## CoPd₈Zn₂ (C2/m, #12)
r2SCAN + SOC results
Co orbital moment for magnetization along the b axis: 0.073 Bohr magnetons

## Ni₁₄PtAl (Amm2, #38)
r2SCAN + SOC results
orbital moment μ_L of Pt for spins parallel to the c axis: 0.039 Bohr magnetons
m_orb(Pt) for M ∥ a: 0.039 Bohr magnetons

## TaCrPt2 (P4/mmm)
r2SCAN + SOC results
orbital moment μ_L of Ta for spins parallel to the c axis: -0.070 Bohr magnetons
orbital moment μ_L of Cr for spins parallel to the c axis: -0.017 Bohr magnetons
m_orb(Pt) for M ∥ a: 0.004 Bohr magnetons

## Y2MnCoSi2 (P-4m2)
r2SCAN + SOC results
orbital moment μ_L of Co for spins parallel to the c axis: 0.054 Bohr magnetons
m_orb(Co) for M ∥ a: 0.039 Bohr magnetons

## Ti₂VPtC (P4/mmm, #123)
r2SCAN + SOC results
orbital moment μ_L of V for spins parallel to the c axis: -0.004 Bohr magnetons
m_orb(V) for M ∥ a: -0.009 Bohr magnetons

## VRhPtZn (P4mm, #99)
r2SCAN + SOC results
orbital moment μ_L of V for spins parallel to the c axis: 0.023 Bohr magnetons
orbital moment μ_L of Rh for spins parallel to the c axis: 0.003 Bohr magnetons
m_orb(Rh) for M ∥ a: 0.010 Bohr magnetons

## Ni₂RhAu (P4/mmm, #123)
r2SCAN + SOC results
orbital moment μ_L of Ni for spins parallel to the c axis: 0.052 Bohr magnetons
m_orb(Ni) for M ∥ a: 0.044 Bohr magnetons

## Cu₄NiSe₄ (I4̄2m, #121)
r2SCAN + SOC results
m_orb(Ni) for M ∥ a: 0.099 Bohr magnetons

## Li₃MnO₂F₂ (Cmmm, #65)
r2SCAN + SOC results
Mn orbital moment for magnetization along the b axis: -0.019 Bohr magnetons

## FeRh2Ir5 (I4/mmm)
r2SCAN + SOC results
m_orb(Fe) for M ∥ a: 0.081 Bohr magnetons
m_orb(Rh) for M ∥ a: 0.009 Bohr magnetons

## AuTi₂S₄ (Fd3̄m, #227)
r2SCAN + SOC results
m_orb(Au) for M ∥ a: 0.008 Bohr magnetons
m_orb(Ti) for M ∥ a: -0.005 Bohr magnetons

## HfNiRh4Zn2 (P4/mmm)
r2SCAN + SOC results
orbital moment μ_L of Hf for spins parallel to the c axis: -0.005 Bohr magnetons
orbital moment μ_L of Ni for spins parallel to the c axis: 0.097 Bohr magnetons
m_orb(Ni) for M ∥ a: 0.091 Bohr magnetons

## V2Pd6Cu (Fmmm)
r2SCAN + SOC results
V orbital moment for magnetization along the b axis: 0.011 Bohr magnetons

## BaCrPdAs₂ (I4̄m2, #119)
r2SCAN + SOC results
orbital moment μ_L of Pd for spins parallel to the c axis: 0.031 Bohr magnetons
m_orb(Pd) for M ∥ a: 0.026 Bohr magnetons

## CrRuIr₂ (Pmm2, #25)
r2SCAN + SOC results
orbital moment μ_L of Cr for spins parallel to the c axis: 0.050 Bohr magnetons
m_orb(Cr) for M ∥ a: 0.061 Bohr magnetons

## LiNiCl₄ (P1̄, #2)
r2SCAN + SOC results
μ_orb of Ni (spins ∥ [1 −0.17 0.40]): 0.025 Bohr magnetons
μ_orb of Ni (spins ∥ [1 0.30 −0.72]): 0.058 Bohr magnetons

## HfTi₂V (P4/mmm, #123)
r2SCAN + SOC results
orbital moment μ_L of Hf for spins parallel to the c axis: -0.004 Bohr magnetons
orbital moment μ_L of V for spins parallel to the c axis: -0.026 Bohr magnetons
m_orb(V) for M ∥ a: -0.018 Bohr magnetons

## Hf₄MnCu (P4/mmm, #123)
r2SCAN + SOC results
orbital moment μ_L of Mn for spins parallel to the c axis: -0.067 Bohr magnetons
m_orb(Mn) for M ∥ a: -0.038 Bohr magnetons

## Hf₂VAuC (P4/mmm, #123)
r2SCAN + SOC results
V orbital moment for magnetization along the b axis: -0.059 Bohr magnetons
orbital moment μ_L of V for spins parallel to the c axis: -0.061 Bohr magnetons

## YTiAu₄ (P4/mmm, #123)
r2SCAN + SOC results
m_orb(Ti) for M ∥ a: 0.006 Bohr magnetons

## MnCoZn (I4mm)
r2SCAN + SOC results
orbital moment μ_L of Co for spins parallel to the c axis: 0.046 Bohr magnetons
m_orb(Co) for M ∥ a: 0.055 Bohr magnetons

## TiCoSn (Pnma, #62)
r2SCAN + SOC results
Ti orbital moment for magnetization along the b axis: -0.003 Bohr magnetons
Co orbital moment for magnetization along the b axis: 0.062 Bohr magnetons

## ScCo₅ (F4̄3m, #216)
r2SCAN + SOC results
m_orb(Sc) for M ∥ a: -0.014 Bohr magnetons

## MnNiRhIn (F4̄3m, #216)
r2SCAN + SOC results
m_orb(Mn) for M ∥ a: 0.013 Bohr magnetons
m_orb(Ni) for M ∥ a: 0.038 Bohr magnetons
m_orb(Rh) for M ∥ a: 0.022 Bohr magnetons